We ran r²SCAN with HSE06 band edges on Ga vacancy in GaAlN2 [Pmc21] and found that its unpaired electrons (charge -2) is 1 and its unpaired electrons (charge -3) is 0.00.